| Formula | Space group | Method | Density [g/cm³] | experiment |
|---|---|---|---|---|
| uranium trioxide (UO3) | Immm, #71 | r2SCAN+D4 | 9.01 | UO3 (orthorhombic): density 7.29 g/cm³ (printed as relative density) |